Crystal & Symmetry & Case & Functional & out-of-plane strain ε$_⊥$ for the (0001) orientation [%] \\
\hline
trigonal Mg$_3$ZnO$_4$ & #156 & (0001) biaxial strain, ε = +0.75% & r2SCAN & -0.610 \\